Calculated properties

Calculations on monoclinic MgFe4P4O16 (Pm) with r2SCAN+U shifted to the HSE06 gap yield a n(0) of 1.80, a clamped-ion dielectric permittivity ε(∞) of 3.25, a RI at 589 nm of 1.86, an optical anisotropy Δn in the long-wavelength limit of 0.027, a birefringence (λ = 589 nm) of 0.038 and a threshold energy for direct absorption of 1 per micrometer of 2.73 eV. With r2SCAN shifted to the HSE06 gap, we obtain for K2B6H6 (Fm-3m) a n(0) of 1.76, a clamped-ion dielectric permittivity ε(∞) of 3.09, a RI at 589 nm of 1.79, a constringence of 32, a threshold energy for direct absorption of 1 per micrometer of 6.02 eV and a calculated absorption onset relative to the band gap of 0.00 eV. Calculations on orthorhombic ordered Cs0.2Rb0.8H (Immm) with r2SCAN+rVV10 shifted to the HSE06 gap yield a n(0) of 1.64, a clamped-ion dielectric permittivity ε(∞) of 2.67, a RI at 589 nm of 1.69, an optical anisotropy Δn in the long-wavelength limit of 0.001, a birefringence (λ = 589 nm) of 0.001 and a constringence of 16. Calculations on monoclinic CuK2HCl6 (P2_1/c) with r2SCAN+rVV10 shifted to the HSE06 gap yield a n(0) of 2.03, a clamped-ion dielectric permittivity ε(∞) of 4.11, a RI at 589 nm of 2.75, an optical anisotropy Δn in the long-wavelength limit of 0.235, a birefringence (λ = 589 nm) of 0.525 and a threshold energy for direct absorption of 1 per micrometer of 2.09 eV. With r2SCAN shifted to the HSE06 gap, we obtain for Ca2AmNbO6 (Pc) a n(0) of 2.00, a clamped-ion dielectric permittivity ε(∞) of 3.98, a RI at 589 nm of 2.04, an optical anisotropy Δn in the long-wavelength limit of 0.033, a birefringence (λ = 589 nm) of 0.035 and a constringence of 27. Calculations on trigonal Gd2PbBr2 (P-3m1) with r2SCAN+rVV10 shifted to the HSE06 gap yield a n(0) of 3.67, a clamped-ion dielectric permittivity ε(∞) of 13.4, a RI at 589 nm of 2.20, an optical anisotropy Δn in the long-wavelength limit of 1.066, a birefringence (λ = 589 nm) of 1.880 and a threshold energy for direct absorption of 1 per micrometer of 0.81 eV. Calculations on monoclinic ULiBr5 (C2/c) with r2SCAN+U shifted to the HSE06 gap yield a n(0) of 1.78, a clamped-ion dielectric permittivity ε(∞) of 3.16, a RI at 589 nm of 1.82, an optical anisotropy Δn in the long-wavelength limit of 0.045, a birefringence (λ = 589 nm) of 0.053 and a constringence of 22. Calculations on tetragonal Sn2TiO4 (P4_2/mbc) with r2SCAN shifted to the HSE06 gap yield a n(0) of 2.45, a clamped-ion dielectric permittivity ε(∞) of 6.00, a RI at 589 nm of 2.69, an optical anisotropy Δn in the long-wavelength limit of 0.039, a birefringence (λ = 589 nm) of 0.027 and a threshold energy for direct absorption of 1 per micrometer of 2.01 eV. Calculations on Rb2CrH5 (P4/mmm) with r2SCAN shifted to the HSE06 gap yield a n(0) of 1.65, a clamped-ion dielectric permittivity ε(∞) of 2.72, a RI at 589 nm of 1.68, an optical anisotropy Δn in the long-wavelength limit of 0.015, a birefringence (λ = 589 nm) of 0.019 and a constringence of 26. Calculations on triclinic C5H11Cl2NO2PtS (P1) with r2SCAN+rVV10 shifted to the HSE06 gap yield a n(0) of 1.79, a clamped-ion dielectric permittivity ε(∞) of 3.21, a RI at 589 nm of 1.82, an optical anisotropy Δn in the long-wavelength limit of 0.174, a birefringence (λ = 589 nm) of 0.192 and a constringence of 35. With r2SCAN shifted to the HSE06 gap, we obtain for cubic CoCaH3 (Pm-3m) a n(0) of 2.41, a clamped-ion dielectric permittivity ε(∞) of 5.81, a RI at 589 nm of 2.53, a constringence of 16, a threshold energy for direct absorption of 1 per micrometer of 3.75 eV and a calculated absorption onset relative to the band gap of 0.08 eV. With r2SCAN shifted to the HSE06 gap, we obtain for monoclinic Sr2AsN2 (C2/m) a n(0) of 3.25, a clamped-ion dielectric permittivity ε(∞) of 10.6, a RI at 589 nm of 3.05, an optical anisotropy Δn in the long-wavelength limit of 0.813, a birefringence (λ = 589 nm) of 1.497 and a threshold energy for direct absorption of 1 per micrometer of 1.10 eV. With r2SCAN shifted to the HSE06 gap, we obtain for Cs2KZrF6 (R-3) a n(0) of 1.57, a clamped-ion dielectric permittivity ε(∞) of 2.48, a RI at 589 nm of 1.62, an optical anisotropy Δn in the long-wavelength limit of 0.127, a birefringence (λ = 589 nm) of 0.246 and a threshold energy for direct absorption of 1 per micrometer of 2.05 eV. Calculations on Na3LaU2N6 (C2/m) with r2SCAN shifted to the HSE06 gap yield a n(0) of 2.47, a clamped-ion dielectric permittivity ε(∞) of 6.12, a RI at 589 nm of 2.66, an optical anisotropy Δn in the long-wavelength limit of 0.543, a birefringence (λ = 589 nm) of 0.641 and a threshold energy for direct absorption of 1 per micrometer of 2.73 eV. Calculations on Rb4SnO4 (P-1) with r2SCAN shifted to the HSE06 gap yield a n(0) of 1.68, a clamped-ion dielectric permittivity ε(∞) of 2.83, a RI at 589 nm of 1.71, an optical anisotropy Δn in the long-wavelength limit of 0.021, a birefringence (λ = 589 nm) of 0.022 and a constringence of 28. With r2SCAN shifted to the HSE06 gap, we obtain for K5RhO4F2 (Amm2) a n(0) of 1.69, a clamped-ion dielectric permittivity ε(∞) of 2.86, a RI at 589 nm of 1.77, an optical anisotropy Δn in the long-wavelength limit of 0.052, a birefringence (λ = 589 nm) of 0.082 and a threshold energy for direct absorption of 1 per micrometer of 2.64 eV.